Computed values

With r²SCAN+U, we obtain for O6Rh2Te (Pnnm) a relative weight of four-phonon processes in the scattering of heat-conducting phonons at 300 K (r2SCAN+U Boltzmann transport) of 3.0 %. Calculations on MgNi4O8 (R-3m) (temperature: 300, grain: 1) with r²SCAN+U yield a relative weight of four-phonon processes in the scattering of heat-conducting phonons at 300 K (r2SCAN+U Boltzmann transport) of 3.0 % and a mean free path at which the normalized cumulative κph reaches 0.5 at 300 K in r²SCAN+U BTE calculations of 76.5 nm. With r²SCAN+U, we obtain for CrLiNiO8P2 (Cm) (temperature: 300) a relative weight of four-phonon processes in the scattering of heat-conducting phonons at 300 K (r2SCAN+U Boltzmann transport) of 5.9 % and a mean free path at which the normalized cumulative κph reaches 0.5 at 300 K in r²SCAN+U BTE calculations of 42.2 nm. Calculations on FeAl(BO3)2 (R-3) (temperature: 300) with r²SCAN+U yield a relative weight of four-phonon processes in the scattering of heat-conducting phonons at 300 K (r2SCAN+U Boltzmann transport) of 3.3 % and a mean free path at which the normalized cumulative κph reaches 0.5 at 300 K in r²SCAN+U BTE calculations of 45.9 nm.